PET-OMat-S+D3(BJ) (machine-learned potential) gives a two-dimensional structure of monoclinic SSe3W2 (C2/m) (2 ML) a cleaving energy of 0.56 J/m².

r2SCAN+D3(BJ) predicts that a two-dimensional structure of tetragonal CdMoO6Te (P-421m) (2 ML) has a cleaving energy of 0.56 J/m².

r2SCAN+D3(BJ)-ATM predicts that a two-dimensional structure of monoclinic AlGa2Li3S6 (C2) (3 ML) has a cleaving energy of 0.25 J/m².

LDA gives a sheet of Zn3SiSe (P3m1) (3 layers) a cleaving energy of 0.46 J/m².

rev-vdW-DF2 predicts that a two-dimensional structure of orthorhombic chromium(III) oxychloride (CrOCl) (Pmmn) (2 ML) has a cleaving energy of 0.23 J/m².

PBE+D3(BJ) predicts that a sheet of Al2SeS (P63mc) (1 layer) has a cleaving energy of 0.28 J/m².

SevenNet-l3i5+D3(BJ) (machine-learned potential) predicts that a two-dimensional structure of monoclinic InScTe3 (Cm) (3 ML) has a cleaving energy of 0.44 J/m².

PBE+D3(BJ) gives a two-dimensional structure of rhombohedral nickel bromide (NiBr2) (R-3m) (3 ML) a cleaving energy of 0.27 J/m².

PBE+D3(BJ) gives a two-dimensional structure of monoclinic Mo2ReS5Se (Cm) (1L nanosheet) a cleaving energy of 0.59 J/m².

PET-OMat-S+D3(BJ) (machine-learned potential) gives a two-dimensional structure of 1T-tin diselenide (2 ML) a cleaving energy of 0.39 J/m².

LDA predicts that a two-dimensional structure of CdI2-type magnesium iodide (P-3m1) (3 ML) has a cleaving energy of 0.18 J/m².

PBE+D3(BJ) gives a two-dimensional structure of monoclinic antimony trisulfide (Sb2S3) (C2/m) (3 ML) a cleaving energy of 0.31 J/m².

PBE+D3(BJ) predicts that a two-dimensional structure of monoclinic CdCl4Mg (C2/m) (1L nanosheet) has a cleaving energy of 0.19 J/m².

rev-vdW-DF2 gives a sheet of alpha-GeSe (Pnma) (3 layers) (remark: doubtful) a cleaving energy of 0.46 J/m².

PET-OMat-S+D3(BJ) (machine-learned potential) predicts that a two-dimensional structure of 3R-zirconium dichloride (R3m) (1L nanosheet) has a cleaving energy of 0.31 J/m².

PET-OMat-S+D3(BJ) (machine-learned potential) predicts that a two-dimensional structure of 3R-tungsten disulfide (R3m) (3 ML) has a cleaving energy of 0.54 J/m².

rVV10 predicts that a sheet of GeSb2S2Te2 (R3m) (2 layers) has a cleaving energy of 0.82 J/m².

SevenNet-0+D3(BJ) (machine-learned potential) gives a sheet of WMoSe4 (Pmma) (2 layers) a cleaving energy of 0.56 J/m².

PBE+D3(BJ) gives a sheet of YOI (P4/nmm) (1 layer) a cleaving energy of 0.30 J/m².

PBE+D3(BJ) predicts that a two-dimensional structure of monoclinic As3Br3Sb4 (C2/m) (1L nanosheet) has a cleaving energy of 0.37 J/m².

LDA predicts that a two-dimensional structure of rhombohedral scandium chloride (ScCl3) (R-3) (4 ML) has a cleaving energy of 0.16 J/m².

rev-vdW-DF2 predicts that a sheet of graphite (C) (P63/mmc) (4 layers) has a cleaving energy of 0.41 J/m².

PET-MAD-S 1.6 (machine-learned potential) predicts that a two-dimensional structure of rhombohedral GaSTeTl (R3m) (1L nanosheet) (remark: doubtful: it includes the strain energy of another functional's geometry) has a cleaving energy of 0.10 J/m².

PBE+D3(BJ) gives a two-dimensional structure of tetragonal tin monoxide (4 ML) a cleaving energy of 0.57 J/m².